Simulation summary

Formula  Symmetry  Theory  Result
Sc3Ni2Si3  Cmcm  r2SCAN meta-GGA  colour CIELAB (L*) 74; colour CIELAB (a*) 0.00; colour CIELAB (b*) 5; colour CIELAB (C*) 5
Ta4Nb4Pd  I4/mmm  r2SCAN meta-GGA  colour CIELAB (L*) 82; colour CIELAB (a*) 1; colour CIELAB (b*) 4; colour CIELAB (C*) 5
BaNi3As2  C2/m  r2SCAN meta-GGA  colour CIELAB (L*) 73; colour CIELAB (a*) -1; colour CIELAB (b*) 7; colour CIELAB (C*) 7
Au2CuZn  P4/mmm, #123  r2SCAN meta-GGA  colour CIELAB (L*) 89; colour CIELAB (a*) 6; colour CIELAB (b*) 21; colour CIELAB (C*) 22
AgAu5Bi  P4/mmm  r2SCAN meta-GGA  colour CIELAB (L*) 88; colour CIELAB (a*) -1; colour CIELAB (b*) 8; colour CIELAB (C*) 8
Ca2LaAg2Sn2  R-3m  r2SCAN meta-GGA  colour CIELAB (L*) 77; colour CIELAB (a*) -8; colour CIELAB (b*) 8; colour CIELAB (C*) 11
AlMg3Sr2  R-3m, #166  r2SCAN meta-GGA  colour CIELAB (L*) 86; colour CIELAB (a*) 2; colour CIELAB (b*) 12; colour CIELAB (C*) 12
CP2Ru2Y2  C2/m, #12  r2SCAN meta-GGA  colour CIELAB (L*) 75; colour CIELAB (a*) 0.00; colour CIELAB (b*) 4; colour CIELAB (C*) 4
S8Sc4Y3  C2/m, #12  r2SCAN meta-GGA  colour CIELAB (L*) 48; colour CIELAB (a*) 37; colour CIELAB (b*) 26; colour CIELAB (C*) 45
Ga2InIr  Cmcm, #63  r2SCAN meta-GGA  colour CIELAB (L*) 76; colour CIELAB (a*) 6; colour CIELAB (b*) 1; colour CIELAB (C*) 6
Ba2Ga2Ge  C2/m  r2SCAN meta-GGA  colour CIELAB (L*) 73; colour CIELAB (a*) -1; colour CIELAB (b*) 2; colour CIELAB (C*) 2
LuOs2Si2  I4/mmm, #139  r2SCAN meta-GGA  colour CIELAB (L*) 67; colour CIELAB (a*) 3; colour CIELAB (b*) 1; colour CIELAB (C*) 3
BaGa2MgZn2  P-3m1, #164  r2SCAN meta-GGA  colour CIELAB (L*) 81; colour CIELAB (a*) 1; colour CIELAB (b*) -4; colour CIELAB (C*) 4
S3Ta2  P2_1/m, #11  r2SCAN meta-GGA  colour CIELAB (L*) 66; colour CIELAB (a*) 1; colour CIELAB (C*) 2
AgAuCaSc  P4mm, #99  r2SCAN meta-GGA  colour CIELAB (L*) 76; colour CIELAB (a*) 5; colour CIELAB (b*) 13; colour CIELAB (C*) 14
SbSnTe2  P4/mmm, #123  r2SCAN+rVV10  colour CIELAB (L*) 90; colour CIELAB (a*) 0.00; colour CIELAB (b*) 1; colour CIELAB (C*) 2
Ni8Ir  I4/mmm  r2SCAN meta-GGA  colour CIELAB (L*) 86; colour CIELAB (a*) 2; colour CIELAB (b*) -1; colour CIELAB (C*) 2
Mo8V  I4/mmm, #139  r2SCAN meta-GGA  colour CIELAB (L*) 81; colour CIELAB (a*) -1; colour CIELAB (b*) 1; colour CIELAB (C*) 1
PdRu6Ta5  Immm, #71  r2SCAN meta-GGA  colour CIELAB (L*) 80; colour CIELAB (a*) -1; colour CIELAB (b*) 0.00; colour CIELAB (C*) 1
NbNiRbS3  P2_1/m, #11  r2SCAN meta-GGA  colour CIELAB (L*) 61; colour CIELAB (a*) 4; colour CIELAB (b*) -1; colour CIELAB (C*) 4
HfMg2Rh4Sn  P4/mmm, #123  r2SCAN meta-GGA  colour CIELAB (L*) 77; colour CIELAB (a*) -1; colour CIELAB (b*) 3; colour CIELAB (C*) 4
Ni5Cu2Zn5  C2/m  r2SCAN meta-GGA  colour CIELAB (L*) 79; colour CIELAB (a*) 2; colour CIELAB (b*) 5; colour CIELAB (C*) 5
CMgSnY2  P4/mmm, #123  r2SCAN meta-GGA  colour CIELAB (L*) 74; colour CIELAB (a*) -2; colour CIELAB (b*) 4; colour CIELAB (C*) 4
RhTeS2  R-3m  r2SCAN meta-GGA  colour CIELAB (L*) 73; colour CIELAB (a*) 6; colour CIELAB (b*) 2; colour CIELAB (C*) 6
Ca2Cu2In  Immm, #71  r2SCAN meta-GGA  colour CIELAB (L*) 86; colour CIELAB (a*) 1; colour CIELAB (b*) 8; colour CIELAB (C*) 8
Ag2PdZn3  P4/mmm, #123  r2SCAN meta-GGA  colour CIELAB (L*) 92; colour CIELAB (a*) -2; colour CIELAB (b*) 33; colour CIELAB (C*) 33
Hf3Si  I4/mmm  r2SCAN meta-GGA  colour CIELAB (L*) 76; colour CIELAB (a*) 4; colour CIELAB (b*) 0.00; colour CIELAB (C*) 4
Ag2BaGa  P6_3/mmc, #194  r2SCAN meta-GGA  colour CIELAB (L*) 85; colour CIELAB (a*) -9; colour CIELAB (b*) 21; colour CIELAB (C*) 23
Nb3Ru  P4/mmm, #123  r2SCAN meta-GGA  colour CIELAB (L*) 87; colour CIELAB (a*) -2; colour CIELAB (b*) 6; colour CIELAB (C*) 6
Hf2Zr3Ni2  C2/m  r2SCAN meta-GGA  colour CIELAB (L*) 80; colour CIELAB (a*) -1; colour CIELAB (b*) 1; colour CIELAB (C*) 2
Cu3Mg2Sc3  Immm, #71  r2SCAN meta-GGA  colour CIELAB (L*) 79; colour CIELAB (a*) 1; colour CIELAB (b*) 14; colour CIELAB (C*) 14
Au6Cu2Pd  C2/m, #12  r2SCAN meta-GGA  colour CIELAB (L*) 81; colour CIELAB (a*) 2; colour CIELAB (b*) 7; colour CIELAB (C*) 7